DFT results

GGA-PBE run on MgO3Ru (R-3) finished: cell volume (hexagonal axes, 30 atoms) = 323.1 Å³, volume per atom = 10.77 Å³
r2SCAN+rVV10 run on CsHgSbSr (F-43m) finished: cell volume = 586.9 Å³, number of atoms in the cell = 16
GGA-PBEsol run on Al2Ta3W3 (R32) finished: cell volume (hexagonal axes) = 385.7 Å³, number of atoms in the cell = 24
GGA-PBE run on cubic HfO2 finished: cell volume = 132.3 Å³, number of atoms in the cell = 12, volume per atom = 11.03 Å³
r2SCAN meta-GGA run on Ru3PtAl4 (Pmmm) finished: cell volume (8 atoms) = 107.4 Å³
r2SCAN meta-GGA run on BaPdF5 (Immm) finished: cell volume = 263.3 Å³, number of atoms in the cell = 14
r2SCAN meta-GGA run on F2KMg2NaO10Sn4 (C2/m) finished: cell volume = 629.0 Å³, number of formula units Z = 2
TM run on MgPbS4Sn2 (Cmmm) finished: cell volume (16 atoms) = 364.7 Å³, volume per atom = 22.79 Å³
MACE-MPA-0 (machine-learned potential) run on Cu3Ir4Pb2 (P-3m1) finished: cell volume (9 atoms) = 141.7 Å³
r2SCAN+rVV10 run on AlB4Sc (P6/mmm) finished: cell volume (Z = 1) = 54.84 Å³
r2SCAN+rVV10 run on MoNbSe5 (P21/m) finished: cell volume = 306.3 Å³, number of formula units Z = 2
r2SCAN meta-GGA run on Al8GeNi (P4/mmm) finished: cell volume = 305.6 Å³, number of atoms in the cell = 20
HSE06 hybrid DFT run on O36Sr11Tl2Zn23 (P1) finished: cell volume (Z = 1) = 908.6 Å³, volume per atom = 12.62 Å³
MS1 run on Al3GaS4Se4Zn2 (P222) finished: cell volume (14 atoms) = 315.7 Å³
r2SCAN meta-GGA run on Al5As7Ga3P (R3m) finished: cell volume (hexagonal axes, 48 atoms) = 1080 Å³
PET-OMat-S (machine-learned potential) run on MgCu2-type BaRh2 finished: cell volume (Z = 8) = 503.2 Å³
r2SCAN+rVV10 run on V3Fe (Pm-3n) finished: cell volume = 97.57 Å³, number of atoms in the cell = 8
r2SCAN meta-GGA run on Ge4Y (P-3m1) finished: cell volume (5 atoms) = 113.4 Å³
r2SCAN meta-GGA run on K2PdS2 (Immm) finished: cell volume = 241.7 Å³, number of formula units Z = 2
rev-vdW-DF2 run on 3R-NbSe2 finished: cell volume (hexagonal axes, 9 atoms) = 196.6 Å³
r2SCAN meta-GGA run on CsO8SbV2 (P21/c) finished: cell volume (48 atoms) = 789.6 Å³, volume per atom = 16.45 Å³
SCAN+rVV10 run on wurtzite CSi finished: cell volume (Z = 2) = 41.17 Å³
r2SCAN meta-GGA run on sodium beta-alumina (Al11NaO17) finished: cell volume = 612.5 Å³, number of atoms in the cell = 58, volume per atom = 10.56 Å³
BEEF-vdW run on SSnSr3 (Pm-3m) finished: cell volume (Z = 1) = 184.9 Å³
DFT-LDA run on As4BiGa4In4Sb3 (R3m) finished: cell volume (hexagonal axes, Z = 3) = 1347 Å³
AM05 run on C14 Fe2Sc (P63/mmc) finished: cell volume = 159.1 Å³, number of formula units Z = 4, volume per atom = 13.26 Å³
PET-OMat-S (machine-learned potential) run on Ca2RuRhO6 (C2/m) finished: cell volume = 228.1 Å³, number of atoms in the cell = 20
HSE06 hybrid DFT run on Ni3O11P3 (P21/c) finished: cell volume = 795.6 Å³, number of atoms in the cell = 68
PET-OMat-S (machine-learned potential) run on Fe5B2Ge (I4/mcm) finished: cell volume = 323.9 Å³, number of formula units Z = 4
MACE-MPA-0 (machine-learned potential) run on CaEuLa2Mg2 (I4/mmm) finished: cell volume (24 atoms) = 833.0 Å³, volume per atom = 34.71 Å³
optPBE-vdW run on Ni3Pd (Fmmm) finished: cell volume = 195.5 Å³, number of atoms in the cell = 16
SG4 run on CSnZr2 MAX phase finished: cell volume = 140.6 Å³, number of formula units Z = 2